First-principles data

formula, symmetry, system, theory, remark, result
amorphous Hf78La14Si8 oxide, -, -, r²SCAN+rVV10, a learned potential made the glass, ρ 8.35 g/cm^3
monoclinic C13H19NO4, "P21, #4", -, r²SCAN+rVV10, -, compression modulus 16 GPa
SrPdO2, Cmme, -, r2SCAN, -, Re(ε) at 633 nm 2.4; imaginary relative permittivity (2nk) at 633 nm 2.8
hexagonal As1 Nb1, "P63/mmc, #194", -, r2SCAN, -, ħω_p 3.02 eV; r.m.s. Fermi speed 3.51 ×10⁵ m/s; ρλ 22.1 ×10⁻¹⁶ Ω m²; plasma frequency along the direction where it is lowest 2.97 eV; max. plasma freq. 3.11 eV; product of resistivity and electron mean free path along the most favourable axis 21.8 ×10⁻¹⁶ Ω m²
trigonal Ag2 Sr1 Te2, "P-3m1, #164", -, HSE06, doubtful: the cell is unstable against strain in DFT, compression modulus 41 GPa
patronite VS4, -, S 2p3/2 core level, HSE06, -, binding energy EB (E_VBM = 0) 161.43 eV
monoclinic Ga3 Ir1 Y2, "Cm, #8", -, HSE06, doubtful: it includes the strain energy of another functional's geometry, E_f -0.86 eV atom⁻¹
cubic Cl6 Fr2 Gd1 Li1, "Fm-3m, #225", -, r²SCAN+rVV10, -, electron density-of-states effective mass 27 m_0; Nc at room temperature 3.5e+21 cm⁻³; energy distance to the next-lowest conduction band with the same spin orientation 0.06 eV; energy distance to the bottom of the conduction band of opposite spin 1.00 eV; hole effective mass 2.4 m_0; hole DOS effective mass 9.0 m_0